First-principles data

With DFT-r2SCAN, we obtain for MoAl3C4 (space group R-3m, No. 166) an energy of formation of 0.22 eV/atom.
With DFT-r2SCAN, we obtain for IrTc7 (space group P-6m2, No. 187) an energy of formation of -0.12 eV/atom.
Calculations on ZnCu4Ti (space group F-43m, No. 216) with DFT-r2SCAN yield an energy of formation of -0.07 eV/atom.
Calculations on TaYSbO (space group P4/nmm, No. 129) with SevenNet-l3i5 (machine-learned potential) yield an energy of formation of -1.44 eV/atom.